Computed values

Crystal & Space group & Case & Functional & Remark & Result \\
\hline
In2SeS & P63mc & Sn substituting for In (site 1 of 4), 1 in 24 & r2SCAN+rVV10 & - & ΔE_sub 1.53 eV \\
Hf3NiP2 & Pnma & - & r2SCAN & - & 5d orbital population per Hf atom (occupied states) 3.2; hafnium 5d band centre (filled states only, Fermi level at zero) -2.74 eV; 3d orbital population per Ni atom (occupied states) 8.8; nickel 3d band centre (filled states only, Fermi level at zero) -2.86 eV; 3p orbital population per P atom (occupied states) 3.7; phosphorus 3p band centre (filled states only, Fermi level at zero) -4.82 eV \\
K2CaSi2O5(CO3) & P6322 & - & r2SCAN & - & high-frequency edge of the phonon DOS 1542 cm⁻¹; highest Γ-point LO phonon wavenumber 1531 cm⁻¹; arithmetic mean of the phonon frequencies 472 cm⁻¹; Θ_D from the first moment of the phonon DOS 906 K; widest phononic band gap 309 cm⁻¹; zero-point vibrational energy (ZPVE) 87.8 meV atom⁻¹ \\
Ag2GeSeS2 & Cmc21 & holes & HSE06 + SOC & - & (S²σ/τ)_max at room temperature 12 ×10¹⁰ W/(m K² s); (S²σ/τ)_max at T = 600 K 29 ×10¹⁰ W/(m K² s); (S²σ/τ)_max at T = 900 K 40 ×10¹⁰ W/(m K² s) \\
Y2Re3Mn3Al2B2 & Cm & double counting: fixed, kelvin: 600 & r2SCAN+DMFT at 600 K with a fixed double counting, paramagnetic & - & DMFT spectral gap in the paramagnetic state 0.0 eV; largest dynamically screened local magnetic moment along a single axis in the paramagnetic phase (DMFT) 2.30 μB; largest equal-time local moment along one axis in DMFT 2.84 μB \\
Fr3CoBr5 & I4/mcm & - & r2SCAN+U+rVV10 & - & local magnetic moment on Co 2.59 μB \\
delafossite copper aluminum oxide & R-3m & conduction-band electrons & r2SCAN + SOC & - & maximum S²σ/τ at 600 K for abs(S) ≥ 100 μV/K 13 ×10¹⁰ W/(m K² s) \\
Cu2ZnSiTe2S2 & Fmm2 & temperature: 300 & HSE06 & - & phonon thermal conductivity along c at room temperature from Boltzmann transport calculations with the HSE06 hybrid functional 3.74 W m-1 K-1 \\
BaAg2Sn2 (001) & I4/mmm & Sn-terminated, with 2 Ag beneath and, on the other side, Ba-terminated, with Sn beneath & r2SCAN & - & mean surface energy γ 0.81 J m-2; average tensile surface stress (τ_11 + τ_22)/2 -0.2 N/m \\
ScPO4 & Pnma & - & r2SCAN+U & - & incompressibility 50 GPa \\
Zn3ScAlO6 & R3m & at 600 K & r2SCAN & - & phonon frequency at 50% of cumulative κ_lat (grain size 100 nm) 114 cm⁻¹; phonon frequency at 90% of cumulative κ_lat (grain size 100 nm) 313 cm⁻¹ \\
PdNi2AuIn6 & Pm & - & PBEsol & - & E_form -0.25 eV/atom \\
YMg2Ge & P4/mmm & - & r2SCAN & - & DOS at the Fermi level 0.31 per eV per atom \\
CsRbTiF6 & P312 & - & r2SCAN shifted to the HSE06 gap & - & direct absorption edge (α = 1 μm⁻¹) 7.28 eV; calculated absorption onset relative to the band gap 0.05 eV; direct absorption edge (α = 10 μm⁻¹) 7.63 eV; absorption coefficient at 589 nm from direct transitions 0.00 per μm; η_max of an ideal 0.5 μm thick solar cell (direct transitions only) 0.0 % \\
Ca3Rh(CN)3 & P63/m & - & r2SCAN & - & B/G 2.81; longitudinal wave speed c_L 5.78 km/s; shear wave velocity 2.84 km/s; Debye-averaged speed of sound 3.19 km/s; Debye temperature (Θ_D) 376 K; κ_L,min 1.0 W m-1 K-1 \\
BaAl4S7 & Pmn21 & aluminum self-interstitial, in the growth that favours it most & r2SCAN with HSE06 band edges & further charges may be stable & defect formation energy E^f for a mid-gap Fermi level 1.51 eV \\
CaZn10Al2 & Fmmm & - & r2SCAN & - & E_form -0.14 eV/atom \\
Ca2Mg3Pd & R-3m & - & r2SCAN & - & reflectivity at 450 nm 59 %; reflectivity at 550 nm 78 %; reflectivity at 633 nm 80 %; reflectivity at 650 nm 80 % \\
ScRu2Sn & P4/mmm & - & r2SCAN & - & perceptual lightness L* 74; color coordinate a* -1; CIE b* 4; chroma C* 5 \\
ZrSeS2 & P21/m & at 600 K & r2SCAN+rVV10 & - & median free path of the heat carriers 31 nm; thermal-conductivity-weighted median phonon group velocity 2.6 km/s; median heat-carrier lifetime 11 ps \\
Ce2HfO6 & P-3m1 & -1% uniaxial strain along [0001] & r2SCAN & - & average volume per atom 12.4 Å³ per atom \\
Ga7N2P5 & I-4m2 & +2.25% uniaxial strain along [001] & PBEsol & - & energy relative to the unstrained structure 2.784 meV atom⁻¹; stress along the uniaxial loading direction (positive for tension) 2.375 GPa \\
K2Sn(NH2)6 & R-3 & aluminum at the tin position & r2SCAN with HSE06 band edges & - & (0/-) defect level above the top of the valence band 2.42 eV; (0/-) defect level below the bottom of the conduction band 1.42 eV \\
C4H12Mo5N2O16 & C2/c & - & r2SCAN+U+rVV10 & - & E_form -1.13 eV/atom \\
BiSI & P21/m & - & r2SCAN shifted to the HSE06 gap + SOC & - & n(589 nm) at 35° from c 3.17; index of refraction at 589 nm along a principal axis tilted 32° from a 3.63; refractive index n_b at 589 nm 3.83 \\
SrHg2In2 & I4/mmm & - & r2SCAN & - & mean Bader effective charge Q_B of Sr 1.45 e; mean Bader effective charge Q_B of Hg -0.83 e; mean Bader effective charge Q_B of In 0.11 e \\
C24H24Cl2N8O4Pt & P-1 & - & r2SCAN+rVV10 & - & 2p orbital population per N atom (occupied states) 3.7; mean energy of the filled nitrogen 2p states measured from the valence band edge -5.48 eV; 1s orbital population per H atom (occupied states) 0.6; mean energy of the filled hydrogen 1s states measured from the valence band edge -6.54 eV; 3p orbital population per Cl atom (occupied states) 5.7; mean energy of the filled chlorine 3p states measured from the valence band edge -0.64 eV \\
Mg2TaN3 & Cmc21 & conduction-band electrons & r2SCAN + SOC & - & (S²σ/τ)_max at room temperature 8.5 ×10¹⁰ W/(m K² s); (S²σ/τ)_max at T = 600 K 24 ×10¹⁰ W/(m K² s); (S²σ/τ)_max at T = 900 K 36 ×10¹⁰ W/(m K² s) \\
hafnium silicate & I41/amd & - & WC & - & calculated minimum vertical band gap 5.689 eV \\
CrAsS & P213 & - & r2SCAN & - & CBM effective mass 1.90 m₀ \\
SrCaCu & Cmcm & - & r2SCAN & - & reflectivity at 450 nm 51 %; reflectivity at 550 nm 67 %; reflectivity at 633 nm 70 %; reflectivity at 650 nm 70 % \\
Sc2TiAlN & P4/mmm & - & r2SCAN & - & Sc 3d partial density of states at the Fermi level per eV per Sc atom 0.59; Ti 3d partial density of states at the Fermi level per eV per Ti atom 1.07; Al 3p partial density of states at the Fermi level per eV per Al atom 0.048; N 2p partial density of states at the Fermi level per eV per N atom 0.035 \\